DFT results

## Y3Pd2AuIn3 (space group P-62m)
r2SCAN meta-GGA results
indium electric field gradient (Vzz): -11.8 ×10²¹ V/m²
asymmetry parameter of the electric field gradient at In: 0.47
In NQCC (absolute value): 219 MHz
frequency of the uppermost In NQR line: 35.9 MHz

## Cu2FeV3(PO4)6 (space group P1)
r2SCAN+U results
density: 3.50 g/cm³

## Sc4As3S (space group Cmmm), In-for-Sc substitution (next to 4 As and 2 S), 1/16 substitution
r2SCAN meta-GGA results
mean density of states in a window of roughly ±0.4 eV centred on EF: 0.287 states/eV per atom

## Rb2RuClBr5 (space group I4mm)
GGA-PBEsol results
incompressibility: 14 GPa

## Li2TlGaTe4 (space group I-4)
r2SCAN meta-GGA results
remark: without LO-TO splitting
highest Γ-point phonon frequency: 329 1/cm

## PdGa4 (space group P-421c)
r2SCAN meta-GGA results
Ga NQCC (absolute value): 22.4 MHz
frequency of the uppermost Ga NQR line: 12.1 MHz

## K3LaF7 (space group Cm)
HSE06 hybrid DFT results
calculated E_gap: 0.00 eV

## TiNbAl4 (space group Amm2)
GGA-PBEsol results
minimum optical phonon frequency ω_min at the Γ point (imaginary modes negative): 193.4 1/cm
λep: 0.256
electron mean free path (EMFP) at 300 K: 10.01 nm

## BaCd4Ge2 (space group Cmmm)
PBEsol with the coupling to phonons results
linear specific heat coefficient: 6.62 mJ/(mol K²)

## Li4MnCl6F (space group I-4m2)
HSE06 hybrid DFT results
calculated min. direct gap: 1.54 eV

## GaSb4F13 (space group I-4)
r2SCAN meta-GGA results
Sb 5p orbital occupancy per atom: 1.2
Sb 5p-band center vs. VBM (occupied states): -3.65 eV
F 2p orbital occupancy per atom: 5.6
F 2p-band center vs. VBM (occupied states): -3.32 eV

## YPS (space group Pnma)
r2SCAN meta-GGA results
real relative permittivity (n² − k²) at 633 nm: 14
imaginary part of the dielectric function at 633 nm: 4.4

## Ga2P3O9F3 (space group P63/m)
HSE06 hybrid DFT results
calculated min. direct gap: 7.22 eV
bandgap calculated with spin–orbit coupling (SOC): 7.16 eV

## HfSiO4 (space group I41/amd), vacant O site
HSE06 hybrid DFT results
emission FWHM at 300 K for electron capture in charge state +1: 0.80 eV

## Li2ScTlS2Se2 (space group P1), -0.75% uniaxial strain along [010]
r2SCAN meta-GGA results
minimum optical phonon frequency ω_min at the Γ point (imaginary modes negative): 63.22 1/cm

## RbLiHg2F8 (space group P-1)
r2SCAN meta-GGA results
energy separation to the next valence band of the same spin: 0.77 eV